Calculated properties

According to r²SCAN, LaRhAl4Ge2 (P4/mmm, tetragonal) has a shear modulus of 51.5 GPa, a Young's modulus of 132 GPa, a Poisson ratio of 0.28, a density of 5.49 g/cm³, a hydrostatic bulk modulus of 100 GPa and a universal anisotropy index of 0.25. At the r²SCAN level, Mg5Pt6Sn (Cmmm, orthorhombic) shows a shear modulus of 69.4 GPa, a Young's modulus of 179 GPa, a Poisson ratio of 0.29, a density of 12.3 g/cm³, a hydrostatic bulk modulus of 144 GPa and a universal anisotropy index of 0.40.